rhombohedral Ti$_{2}$InN (space group R$\bar{3}$m, #166) was studied in DFT (r2SCAN), where its conventional cell volume (hexagonal axes, Z = 12) equals 700.3 Å³ and its volume per atom equals 14.59 Å³.
cerium ruthenium silicide (CeRu2Si2) (space group I4/mmm) was studied in PBEsol, at 300 K with vibrations, on the crystal relaxed again in that, where its cell volume equals 166.9 Å³ and its number of formula units Z equals 2.
trigonal tin monocarbide (SnC) (space group P$\bar{3}$m1, #164) was studied in r²SCAN+rVV10, where its volume of the conventional unit cell equals 1854 Å³, its number of formula units Z equals 40 and its volume per atom equals 23.17 Å³.
Within DFT (r2SCAN), tetragonal KPt$_{2}$P$_{2}$ (space group I4/mmm, #139) is found to have a conventional cell volume (Z = 2) of 218.9 Å³.
Within rigid-ion Morse (force field), cubic Sr$_{2}$ZrTiO$_{6}$ (space group Fm$\bar{3}$m, #225) is found to have a volume of the unit cell of 525.8 Å³, a number of atoms in the cell of 40 and a volume per atom of 13.15 Å³.
bulk Janus 3R-MoSSe was studied in GFN1-xTB (tight binding) (remark: doubtful: it relaxed to a cell whose proportions differ from the given one's by over 8%), where its conventional cell volume (hexagonal axes) equals 167.7 Å³ and its number of atoms in the cell equals 9.
tetragonal zinc tin antimonide (ZnSnSb$_{2}$) (space group I$\bar{4}$2d, #122) was studied in r²SCAN+rVV10, where its unit cell volume (16 atoms) equals 497.8 Å³.
Within DFT-PBEsol, M'-lutetium orthotantalate is found to have a conventional cell volume of 140.9 Å³, a number of atoms in the cell of 12 and a volume per atom of 11.74 Å³.
Within DFT (r2SCAN), Sc4Hf2Al3N3 (space group C2/c) is found to have a unit cell volume of 767.0 Å³ and a number of formula units Z of 4.
monoclinic KNa$_{3}$Ba$_{4}$B$_{24}$Se$_{4}$ (space group C2, #5) was studied in DFT (r2SCAN), where its volume of the conventional unit cell (72 atoms) equals 1075 Å³.
orthorhombic Y$_{2}$Co$_{3}$Al$_{9}$ (space group Cmcm, #63) was studied in DFT-PBE, where its unit cell volume (Z = 4) equals 885.9 Å³.
C (space group Fd-3m) was studied in DFT (r2SCAN), where its volume of the unit cell equals 45.13 Å³ and its number of atoms in the cell equals 8.
cubic Sn$_{3}$PbS$_{4}$ (space group Pm$\bar{3}$m, #221) was studied in DFT-PBEsol, where its unit cell volume (8 atoms) equals 193.3 Å³.
orthorhombic Cs$_{2}$Ba$_{3}$(P$_{2}$O$_{7}$)$_{2}$ (space group P2$_{1}$2$_{1}$2$_{1}$, #19) was studied in r²SCAN+D3, where its volume of the unit cell (92 atoms) equals 1607 Å³.
orthorhombic MgHf$_{4}$TiNi$_{6}$ (space group Imm2, #44) was studied in DFT-PBEsol, where its cell volume equals 358.1 Å³ and its number of atoms in the cell equals 24.
Within DFT (r2SCAN), rhombohedral SnGa$_{7}$ (space group R3, #146) is found to have a volume of the conventional unit cell (hexagonal axes) of 469.4 Å³, a number of atoms in the cell of 24 and a volume per atom of 19.56 Å³.
rhombohedral AlCu (space group R$\bar{3}$m, #166) was studied in PBE+rVV10L, where its volume of the conventional unit cell (hexagonal axes, Z = 3) equals 82.14 Å³.
trigonal Sn$_{2}$Pb$_{3}$Si$_{3}$ (space group P3m1, #156) was studied in DFT (LDA), where its unit cell volume (8 atoms) equals 214.3 Å³.
Within GFN1-xTB (tight binding), orthorhombic Ga$_{5}$InAs$_{6}$ (space group Pmm2, #25) is found to have a cell volume V of 289.9 Å³, a number of formula units Z of 1 and a volume per atom of 24.16 Å³.
Within DFT-PBEsol, cubic RbNa$_{2}$Bi (space group Fm$\bar{3}$m, #225) is found to have a conventional cell volume (16 atoms) of 506.4 Å³.
cubic red copper oxide (Cu$_{2}$O) (space group Fd$\bar{3}$m, #227) was studied in hybrid DFT (HSE06), where its cell volume (24 atoms) equals 603.3 Å³.
cubic Ge$_{5}$C$_{3}$ (space group P$\bar{4}$3m, #215) was studied in MACE-MPA-0 (machine-learned potential), where its unit cell volume equals 116.7 Å³ and its number of atoms in the cell equals 8.
rhombohedral Rb$_{2}$K$_{2}$BeAs$_{2}$ (space group R$\bar{3}$m, #166) was studied in PET-OMAD-S (machine-learned potential), where its unit cell volume (hexagonal axes, Z = 3) equals 747.0 Å³.
monoclinic Ga$_{2}$AlAs$_{3}$ (space group Cc, #9) was studied in GFN1-xTB (tight binding), where its unit cell volume (24 atoms) equals 556.5 Å³ and its volume per atom equals 23.19 Å³.